Computed values

Within SevenNet-l3i5 (machine-learned potential), GaB2P2Sb (P3m1) is found to have a volume of the conventional unit cell of 98.45 Å³ and a number of atoms in the cell of 6.